DFT results

compound  symmetry  case  theory  result  experiment
Ir5Ni  P4/mmm  +1% biaxial strain in the (110) plane  PBEsol+DMFT  Sommerfeld coefficient γ 16.026 mJ/(mol K²)  -
Ga₅RhSc₂  I4/mmm, no. 139  -  r²SCAN  energy above the hull (EAH) 111 meV atom⁻¹; atomisation energy per atom 4.06 eV per atom; DOS at E_F 0.45 per eV per atom; bare linear specific-heat coefficient γ_b 8.48 mJ/(mol K²); mass density 6.91 g/cm3  -
IrCoCa₃O₆  C2/c, no. 15  -  r²SCAN+U  vib. entropy (50 K) 13 J/(mol K); vib. entropy (100 K) 58 J/(mol K); vib. entropy (200 K) 158 J/(mol K); vib. entropy (298 K) 241 J/(mol K); vib. entropy (600 K) 412 J/(mol K); vib. entropy (1000 K) 548 J/(mol K)  -
Co2V2Se3S3  Pm  -  PBEsol+DMFT  Sommerfeld coefficient γ 22.71 mJ/(mol K²)  -
Sn₃HgSbAs  P2₁/m, no. 11  -  r²SCAN+rVV10  energy above the hull (EAH) 69 meV atom⁻¹; atomisation energy per atom 2.80 eV per atom; DOS at E_F 0.40 per eV per atom; bare linear specific-heat coefficient γ_b 5.64 mJ/(mol K²); mass density 7.90 g/cm3; formation energy with SOC 0.025 eV per atom  -
ZnAgSr₂  P4/mmm, no. 123  -  r²SCAN  energy above the hull (EAH) 54 meV atom⁻¹; atomisation energy per atom 2.17 eV per atom; DOS at E_F 0.81 per eV per atom; bare linear specific-heat coefficient γ_b 7.68 mJ/(mol K²); mass density 4.91 g/cm3  -
La2Mg3Cu2Al  Cm  -  r²SCAN  energy above the hull (EAH) 28 meV atom⁻¹; atomisation energy per atom 3.27 eV per atom; DOS at E_F 0.64 per eV per atom; bare linear specific-heat coefficient γ_b 12.08 mJ/(mol K²); mass density 4.68 g/cm3  -
Rh₃Sr₃P  C2/m, no. 12  -  r²SCAN  energy above the hull (EAH) 35 meV atom⁻¹; atomisation energy per atom 4.18 eV per atom; DOS at E_F 0.47 per eV per atom; bare linear specific-heat coefficient γ_b 7.84 mJ/(mol K²); mass density 5.85 g/cm3  -
Dy₂B₄C  Immm, no. 71  -  r²SCAN  energy above the hull (EAH) 0.0 meV atom⁻¹; DOS at E_F 0.22 per eV per atom; bare linear specific-heat coefficient γ_b 3.57 mJ/(mol K²); mass density 7.79 g/cm3  -
Te₃Se  Pmmn, no. 59  -  r²SCAN+rVV10  energy above the hull (EAH) 117 meV atom⁻¹; atomisation energy per atom 2.45 eV per atom; DOS at E_F 0.24 per eV per atom; bare linear specific-heat coefficient γ_b 2.28 mJ/(mol K²); mass density 6.31 g/cm3; formation energy with SOC 0.102 eV per atom  -
Ga₄Cu  I4/mmm, no. 139  -  a learned potential, harmonic, on a structure that the potential relaxed and DFT didn't  ω_upper/ω_lower of the lowest phonon gap (MLIP, 1 if none) 1.12; zero-point energy from a machine-learned potential 23.4 meV atom⁻¹; harmonic lattice entropy at 298 K from ML force field phonons 205.0 J/(mol K)  -
Co₄CaAs₂(100) surface  P4₂/mnm, no. 136  film 14.4 angstroms in thickness  PBEsol+DMFT  Sommerfeld coefficient γ 63.308 mJ/(mol K²)  -
ordered AgIn₁.₅Ga₄.₅  Immm, no. 71  -  r²SCAN  energy above the hull (EAH) 86 meV atom⁻¹; atomisation energy per atom 2.69 eV per atom; DOS at E_F 0.33 per eV per atom; bare linear specific-heat coefficient γ_b 5.46 mJ/(mol K²); mass density 7.11 g/cm3  -
Fe₄O₃F₅  Cmcm, no. 63  -  r²SCAN+U  vib. entropy (50 K) 11 J/(mol K); vib. entropy (100 K) 54 J/(mol K); vib. entropy (200 K) 160 J/(mol K); vib. entropy (298 K) 250 J/(mol K); vib. entropy (600 K) 436 J/(mol K); vib. entropy (1000 K) 583 J/(mol K)  -
BeBr₂  Ibam, no. 72  -  r²SCAN+rVV10  vib. entropy (50 K) 20.1 J/(mol K); vib. entropy (100 K) 44.4 J/(mol K); vib. entropy (200 K) 78.9 J/(mol K); vib. entropy (298 K) 103.2 J/(mol K); vib. entropy (600 K) 151.5 J/(mol K); vib. entropy (1000 K) 188.7 J/(mol K)  standard entropy = 106.3 J/(mol K) (298 K)
FeCo3Ir  C2/m  -  r²SCAN  energy above the hull (EAH) 93 meV atom⁻¹; atomisation energy per atom 5.19 eV per atom; DOS at E_F 0.69 per eV per atom; bare linear specific-heat coefficient γ_b 8.20 mJ/(mol K²); mass density 11.78 g/cm3; formation energy with SOC 0.000 eV per atom  -
Nb5W4Mo  P4/mmm  -  PBEsol+DMFT  Sommerfeld coefficient γ 14.85 mJ/(mol K²)  -
Nb₂BaO₆  C2/m, no. 12  -  r²SCAN  C_V at 50 K 35.1 J/(mol K); C_V at 100 K 81.9 J/(mol K); C_V at 200 K 141.3 J/(mol K); C_V at 298 K 172.8 J/(mol K); C_V at 600 K 207.0 J/(mol K); C_V at 1000 K 217.8 J/(mol K)  -
Sr₄Mg₄Co₃SnP₈O₃₂  P1, no. 1  -  a learned potential, harmonic, at constant volume, without any electrons' part, on a structure that the potential relaxed and DFT didn't  harmonic heat capacity at 298 K by a learned potential 879 J/(mol K)  -
pyrochlore Mn₂Gd₂O₇  -  -  harmonic phonons (r²SCAN+U, with PBEsol+U's Born charges)  ω_upper/ω_lower of the lowest-lying phonon gap (r2SCAN+U, 1 if none) 1.02; r2SCAN+U ZPE 67.8 meV atom⁻¹; vibrational entropy at 298 K (r2SCAN+U) 202 J/(mol K); harmonic lattice specific heat at T = 298 K at the r²SCAN+U level 208 J/(mol K)  -
Hf3Ir  I-42m  -  a learned potential, harmonic, at constant volume, without any electrons' part, on a structure that the potential relaxed and DFT didn't  harmonic heat capacity at 298 K by a learned potential 97.6 J/(mol K)  -
HfP2S6  Fdd2  -  r²SCAN+rVV10  C_V at 50 K 52.2 J/(mol K); C_V at 100 K 102.6 J/(mol K); C_V at 200 K 161.1 J/(mol K); C_V at 298 K 188.1 J/(mol K); C_V at 600 K 214.2 J/(mol K); C_V at 1000 K 220.5 J/(mol K)  -
pyrite IrO₂  -  -  PBEsol  lowest zone-center optical phonon frequency (negative if imaginary) 187.5 cm-1; average linear thermal expansion coefficient at room temperature 3.982 ppm/K; overall Grueneisen parameter (T = 300 K) 1.285; heat capacity C_p at room temperature 53.61 J/(mol K); 298.15 K entropy 46.29 J/(mol K)  IrO2 (P42/mnm): linear thermal expansion coefficient = 1.7 10⁻⁶/K (along c, 300 K), heat capacity = 57.3 J/(mol K) (298 K); IrO2 (tetragonal, P42/mnm): standard entropy = 51 J/(mol K) (298 K)
AuCo₂Y₆  Immm, no. 71  -  r²SCAN  energy above the hull (EAH) 42 meV atom⁻¹; atomisation energy per atom 4.42 eV per atom; DOS at E_F 0.89 per eV per atom; bare linear specific-heat coefficient γ_b 18.99 mJ/(mol K²); mass density 6.37 g/cm3; formation energy with SOC -0.257 eV per atom  -